Computed values

According to AM05, rock-salt NbC [Fm-3m] has a unit-cell volume (Z = 4) of 88.07 Å³ and a volume per atom of 11.01 Å³. According to r2SCAN, ZnLa₂O₂Te₂ [P4₂/nmc, #137] has a unit-cell volume (Z = 2) of 331.5 Å³ and a volume per atom of 23.68 Å³. According to r2SCAN, Tl3Ir5Te10 [C2/m] has a unit-cell volume (Z = 2) of 1059 Å³. At the r2SCAN+D3(BJ)-ATM level, ZrMoS4 [Cm] shows a unit-cell volume of 239.4 Å³ and a number of atoms in the cell of 12. According to r2SCAN, Fe₃Mn₁₃ [Amm2, #38] has a unit-cell volume of 441.3 Å³ and a number of formula units Z of 2. According to PBEsol, Sn₂SSe [P4̄m2, #115] has a unit-cell volume of 109.4 Å³, a number of formula units Z of 1 and a volume per atom of 27.35 Å³. At the PBEsol level, Al₃CuNi₄ [Pmmm, #47] (remark: doubtful: it relaxed to a cell whose proportions differ from the given one's by over 8%) shows a unit-cell volume (8 atoms) of 91.82 Å³. At the PET-MAD-S 1.6+D3(BJ) (machine-learned potential) level, GaSF [P3m1, #156] shows a unit-cell volume of 57.34 Å³, a number of formula units Z of 1 and a volume per atom of 19.11 Å³. According to PBE+D3, CdZnSSe [Pmm2] has a unit-cell volume of 94.80 Å³ and a number of formula units Z of 1. At the BLYP level, TaLa₂KS₄O₂ [P1̄, #2] shows a unit-cell volume (Z = 1) of 245.6 Å³. According to HSE06, Bi₁₃O₂₀ [P23, #195] has a unit-cell volume (66 atoms) of 1109 Å³. According to r2SCAN, GaV₃N [Cmcm, #63] has a unit-cell volume of 235.0 Å³, a number of formula units Z of 4 and a volume per atom of 11.75 Å³.